compound; space group; theory; cell volume V (10 atoms) [Å³]
MnFe3Ga; P21/m, monoclinic; r²SCAN; 126.2